First-principles data

| Compound | Space group | System | Method | Remark | Result |
|---|---|---|---|---|---|
| C4 Ta1 Ti7 | R3m, No. 160 | neutral nitrogen interstitial, 24-atom cell | PBEsol | - | density of electronic states g(E) within roughly 0.4 eV on either side of the Fermi level 0.489 states/eV per atom |
| Ba1 Ga1 Zn1 | P6_3/mmc, No. 194 | neutral gallium monovacancy, 24-atom cell | PBEsol | - | density of electronic states g(E) within roughly 0.4 eV on either side of the Fermi level 0.828 states/eV per atom |
| SrRhGa6 | P4/mmm | neutral Ga vacancy (5-fold site), 32-atom cell | LDA | - | density of electronic states g(E) within roughly 0.4 eV on either side of the Fermi level 0.402 states/eV per atom |
| Ba3 Ca1 O9 Rh2 | P-3m1, No. 164 | fluorine on the oxygen site (next to 1 Rh), 1 in 18 | PBEsol | - | density of electronic states g(E) within roughly 0.4 eV on either side of the Fermi level 0.482 states/eV per atom; spin polarisation of the electronic states near the Fermi level -29.86 %; total spin moment ms of the cell 6.952 Bohr magnetons; largest local magnetic moment (spin contribution) 0.883 Bohr magnetons |
| Sn4 Ti6 Zr1 | R-3m, No. 166 | - | HSE06 | - | density of electronic states g(E) within roughly 0.4 eV on either side of the Fermi level 0.671 states/eV per atom |
| C5 Nb1 Zr4 | R-3m, No. 166 | nitrogen on the carbon site (site 1 of 3), 2.86% N | HSE06 | - | density of electronic states g(E) within roughly 0.4 eV on either side of the Fermi level 0.184 states/eV per atom |
| Cu5NiSn2 | I4/mmm | - | MS2 | - | density of electronic states g(E) within roughly 0.4 eV on either side of the Fermi level 0.365 states/eV per atom |
| MnPtCuAl | F-43m | spins parallel | LDA | - | density of electronic states g(E) within roughly 0.4 eV on either side of the Fermi level 0.469 states/eV per atom; spin polarisation of the electronic states near the Fermi level -12.13 %; largest local magnetic moment (spin contribution) 3.169 Bohr magnetons |
| Ag1 Rh3 Sb4 Sr2 | P-4m2, No. 115 | - | r²SCAN+SOC | - | density of electronic states g(E) within roughly 0.4 eV on either side of the Fermi level 0.537 states/eV per atom |
| Ir1 Rh1 V1 Zn1 | Imm2, No. 44 | - | vdW-DF2 | - | density of electronic states g(E) within roughly 0.4 eV on either side of the Fermi level 0.773 states/eV per atom |
| Bi1 Ga2 Sb1 | I-42d, No. 122 | - | r2SCAN | - | density of electronic states g(E) within roughly 0.4 eV on either side of the Fermi level 0.042 states/eV per atom |
| SrCaZn2Si2 | P-3m1 | - | OFR2 | - | density of electronic states g(E) within roughly 0.4 eV on either side of the Fermi level 0.254 states/eV per atom |
| Ru6 Ti5 W1 | Cmmm, No. 65 | - | r²SCAN-L | - | density of electronic states g(E) within roughly 0.4 eV on either side of the Fermi level 0.767 states/eV per atom |
| Ti2 W7 | P-3m1, No. 164 | - | HSE06 | - | density of electronic states g(E) within roughly 0.4 eV on either side of the Fermi level 0.572 states/eV per atom |
| Se1 Sn2 Ta1 Te7 V1 | Pm, No. 6 | at 4 GPa | vdW-DF2 | - | density of electronic states g(E) within roughly 0.4 eV on either side of the Fermi level 0.642 states/eV per atom |
| Ba4 Cd1 Zn1 | P4/mmm, No. 123 | 1 + 1 superlattice | TASK | - | density of electronic states g(E) within roughly 0.4 eV on either side of the Fermi level 0.828 states/eV per atom |
| Co1 Mn9 Pt2 | P-3m1, No. 164 | - | r2SCAN | not the ground state | density of electronic states g(E) within roughly 0.4 eV on either side of the Fermi level 0.979 states/eV per atom; spin polarisation of the electronic states near the Fermi level -1.77 %; largest local magnetic moment (spin contribution) 3.426 Bohr magnetons |
| Mg3CdPbO6 | R3m | - | MS-B86bl | - | density of electronic states g(E) within roughly 0.4 eV on either side of the Fermi level 0.375 states/eV per atom |
| Ca3 Pt1 Zn8 | R-3m, No. 166 | copper on the zinc site (6-fold site), 1 in 32 | HISS | - | density of electronic states g(E) within roughly 0.4 eV on either side of the Fermi level 0.347 states/eV per atom |
| Ag1 Cu1 In4 Ni6 | I4/mmm, No. 139 | - | vdW-DF2 | - | density of electronic states g(E) within roughly 0.4 eV on either side of the Fermi level 0.670 states/eV per atom |
| Sr8Sb5Te | I-4 | Bi substituting for Sb (site 1 of 2), 1 in 10 | N12 | - | density of electronic states g(E) within roughly 0.4 eV on either side of the Fermi level 0.524 states/eV per atom |
| Pd15 Se1 Te16 | P-3m1, No. 164 | - | r²SCAN+SOC | - | density of electronic states g(E) within roughly 0.4 eV on either side of the Fermi level 0.524 states/eV per atom |
| Au1 Ca1 Si3 Sr1 | Fmmm, No. 69 | antimony on the silicon site (site 1 of 2), 1 in 12 | PBEsol | - | density of electronic states g(E) within roughly 0.4 eV on either side of the Fermi level 0.261 states/eV per atom |
| Cr1 Ni2 Rh1 | I-4m2, No. 119 | - | r2SCAN | - | density of electronic states g(E) within roughly 0.4 eV on either side of the Fermi level 1.103 states/eV per atom; largest local magnetic moment (spin contribution) 2.539 Bohr magnetons |
| Br2 I1 V1 | Cmcm, No. 63 | neutral bromine monovacancy, 32-atom cell | mTASK | - | density of electronic states g(E) within roughly 0.4 eV on either side of the Fermi level 0.275 states/eV per atom; spin polarisation of the electronic states near the Fermi level 99.88 %; total spin moment ms of the cell 17 Bohr magnetons; largest local magnetic moment (spin contribution) 2.399 Bohr magnetons |
| alpha-titanium aluminum carbide 312 | - | +3% shear strain between [1-100] and [0001] | PBEsol | - | density of electronic states g(E) within roughly 0.4 eV on either side of the Fermi level 0.325 states/eV per atom; elastic strain energy 4.350 meV atom⁻¹; shear stress τ 3.744 GPa |
| La6Rh2CoAu | R3 | - | r²SCAN+SOC | - | density of electronic states g(E) within roughly 0.4 eV on either side of the Fermi level 0.811 states/eV per atom |
| Ir1 Y1 Zn1 | P31m, No. 157 | neutral yttrium antisite on the iridium site (next to 3 Y and 6 Zn), 27-atom cell | TM | - | density of electronic states g(E) within roughly 0.4 eV on either side of the Fermi level 0.604 states/eV per atom |
| Pd8InAl2 | P-1 | neutral Pd vacancy (next to 1 Al, 2 In and 9 Pd), 33-atom cell | rev-vdW-DF2 | - | density of electronic states g(E) within roughly 0.4 eV on either side of the Fermi level 0.420 states/eV per atom |
| Ge2 Nb1 Ta1 V1 | Pmc2_1, No. 26 | - | PBEsol | - | density of electronic states g(E) within roughly 0.4 eV on either side of the Fermi level 0.683 states/eV per atom; ΔE_mix vs. P4/mbm TaNb2Ge2 and P4/mbm TaV2Ge2 17.55 meV atom⁻¹ |
| Y4SnPTe2 | P2/m | - | r²SCAN+SOC | - | density of electronic states g(E) within roughly 0.4 eV on either side of the Fermi level 0.295 states/eV per atom |
| Au1 Ni4 | C2/m, No. 12 | - | HSE06 | doubtful: the cell isn't fully relaxed | density of electronic states g(E) within roughly 0.4 eV on either side of the Fermi level 0.301 states/eV per atom; spin polarisation of the electronic states near the Fermi level -26.12 %; largest local magnetic moment (spin contribution) 0.989 Bohr magnetons |